* Y5RuAu2 [Pbam]: DFT (r2SCAN) resistivity times mean free path along worst axis 40.4 ×10⁻¹⁶ Ω m²
* La12Co5Pt [C2/m]: r²SCAN+rVV10 resistivity times mean free path along worst axis 34.6 ×10⁻¹⁶ Ω m², spin polarisation of current -4 %
* ScAgSn [P63mc]: DFT (r2SCAN) resistivity times mean free path along worst axis 114 ×10⁻¹⁶ Ω m²
* tetragonal Ti5Co4Ni [P4/mmm, #123]: DFT (r2SCAN) resistivity times mean free path along worst axis 62.1 ×10⁻¹⁶ Ω m²
* Sr3LaAl8 [R3m]: DFT (r2SCAN) resistivity times mean free path along worst axis 22.8 ×10⁻¹⁶ Ω m²
* PrNiGe2 [Cmcm]: DFT (r2SCAN) resistivity times mean free path along worst axis 23.1 ×10⁻¹⁶ Ω m²
* tetragonal Y8Sn5Ge [I-4, #82]: DFT (r2SCAN) resistivity times mean free path along worst axis 373 ×10⁻¹⁶ Ω m²
* PaUSbN2 [I4mm]: DFT (r2SCAN) resistivity times mean free path along worst axis 961 ×10⁻¹⁶ Ω m², spin polarisation of current 100 %
* HfNb2Al2 [P4/mbm]: DFT (r2SCAN) resistivity times mean free path along worst axis 33.8 ×10⁻¹⁶ Ω m²
* orthorhombic YNiIr2Si2 [Imma, #74]: DFT (r2SCAN) resistivity times mean free path along worst axis 29.9 ×10⁻¹⁶ Ω m²
* TiAl3-type Pd3Tl [I4/mmm]: DFT (r2SCAN) resistivity times mean free path along worst axis 13.2 ×10⁻¹⁶ Ω m²
* monoclinic Ca3Ir2As4 [C2/m, #12]: DFT (r2SCAN) resistivity times mean free path along worst axis 114 ×10⁻¹⁶ Ω m²
* rhombohedral Sc2MgC [R-3m, #166]: DFT (r2SCAN) resistivity times mean free path along worst axis 72.4 ×10⁻¹⁶ Ω m²
* tetragonal SrCa2Zn [P4mm, #99]: DFT (r2SCAN) resistivity times mean free path along worst axis 17.9 ×10⁻¹⁶ Ω m²
* hexagonal HfCrSi [P-62m, #189]: DFT (r2SCAN) resistivity times mean free path along worst axis 77.0 ×10⁻¹⁶ Ω m², spin polarisation of current 23 %
* Ni5Si2 [Cccm]: DFT (r2SCAN) resistivity times mean free path along worst axis 24.6 ×10⁻¹⁶ Ω m²
* hexagonal Y7Pt5In6Ge3 [P-6, #174]: DFT (r2SCAN) resistivity times mean free path along worst axis 211 ×10⁻¹⁶ Ω m²
* orthorhombic FeRu3 [Pmm2, #25]: DFT (r2SCAN) resistivity times mean free path along worst axis 12.4 ×10⁻¹⁶ Ω m²
* orthorhombic LaPdAg2 [Cmcm, #63]: DFT (r2SCAN) resistivity times mean free path along worst axis 42.7 ×10⁻¹⁶ Ω m²
* hexagonal Ti3Nb2Ge3 [P63/mcm, #193]: DFT (r2SCAN) resistivity times mean free path along worst axis 28.5 ×10⁻¹⁶ Ω m²
* monoclinic ScZn4Al [C2/m, #12]: DFT (r2SCAN) resistivity times mean free path along worst axis 14.6 ×10⁻¹⁶ Ω m²
* monoclinic La6Ir2C [P21/c, #14]: DFT (r2SCAN) resistivity times mean free path along worst axis 40.1 ×10⁻¹⁶ Ω m²
* Hf2CuZn3 [Pmm2]: DFT (r2SCAN) resistivity times mean free path along worst axis 15.6 ×10⁻¹⁶ Ω m²
* rhombohedral Pt2AgSi4 [R-3m, #166]: DFT (r2SCAN) resistivity times mean free path along worst axis 37.1 ×10⁻¹⁶ Ω m²